Calculated properties

1. ZrTaRu2 [P4/mmm]: DFT-r2SCAN cell volume (4 atoms) 66.06 Å³
2. MgSnPbTe₃ [Imm2]: DFT-PBEsol cell volume (Z = 2) 363.7 Å³
3. BaSrZnTeO₆ [R3̄]: r2SCAN+rVV10 cell volume (hexagonal axes, 60 atoms) 809.4 Å³
4. Ta₂Ru₃In [P4/mmm]: TM cell volume (6 atoms) 95.35 Å³, volume per atom 15.89 Å³
5. Sr2NiCu [P63/mmc]: r2SCAN+rVV10 cell volume 235.2 Å³, number of atoms in the cell 8
6. Ba3Dy2P4S16 [Pbcn]: DFT-HSE06 cell volume 2556 Å³, number of formula units Z 4
7. Al₇PAs₆ [R3m]: DFT-PBEsol cell volume (hexagonal axes) 947.3 Å³, number of formula units Z 3
8. CaZnMg₂O₄ [Pmm2]: rigid-ion Morse (force field) cell volume 84.88 Å³, number of atoms in the cell 8, volume per atom 10.61 Å³